First-principles data

## RhScBa₃O₆ (R-3c, rhombohedral), at 300 K
DFT-r2SCAN results
frequency below which phonons contribute 50% of κL in 100 nm grains: 82 cm⁻¹
frequency below which phonons contribute 90% of κL in 100 nm grains: 277 cm⁻¹

## C14 Be₂Mo
r²SCAN+rVV10 results
cell volume per atom: 10 Å³/atom

## La2NI2F (Ibam)
r²SCAN+rVV10 shifted to the HSE06 gap results
threshold energy for direct absorption of 1 per micrometer: 4.34 eV
calculated absorption onset relative to the band gap: 0.67 eV
threshold energy for direct absorption of 10 per micrometer: 4.57 eV
direct contribution to the absorption coefficient at 589 nm: 0.00 per μm
ideal solar cell efficiency for a 0.5 μm thick absorber with direct absorption only: 0.0 %

## Ca₂NI (P6₃/mmc, hexagonal)
DFT-r2SCAN results
min. optical phonon freq. at Γ (imag. as negative): 52.33 cm⁻¹
average electronic part of the relative permittivity: 5.163
polarization-averaged long-wavelength refractive index: 2.272
birefringence (ne − no): 0.011

## alpha-copper(II) orthovanadate, temperature: 300
DFT-PBEsol results
remark: without scattering by spins
κL in the highest-conductivity direction (BTE, PBEsol, 300 K): 3.24 W m⁻¹ K⁻¹
average κL at 300 K without isotope scattering (PBEsol, phonon BTE): 2.20 W m⁻¹ K⁻¹
PBEsol lattice thermal conductivity κa at T = 300 K from the Peierls–Boltzmann equation: 2.60 W m⁻¹ K⁻¹
b-axis lattice thermal conductivity κ_lat at 300 K (PBEsol, phonon BTE): 1.52 W m⁻¹ K⁻¹
lattice thermal conductivity κl parallel to c at T = 300 K from Boltzmann transport calculations with the PBEsol functional: 2.48 W m⁻¹ K⁻¹

## CuLaSe₂ (P2₁/c, monoclinic)
DFT-r2SCAN results
vib. free energy (50 K): 22 meV atom⁻¹
vib. free energy (100 K): 16 meV atom⁻¹
vib. free energy (200 K): -9 meV atom⁻¹
vib. free energy (298 K): -46 meV atom⁻¹
vib. free energy (600 K): -202 meV atom⁻¹
vib. free energy (1000 K): -470 meV atom⁻¹

## Sn2P5O15 (Pc)
DFT-r2SCAN results
cell volume per atom: 14 Å³/atom

## WMnMg₂O₆ (R3, rhombohedral)
r²SCAN+U results
bulk modulus B: 148 GPa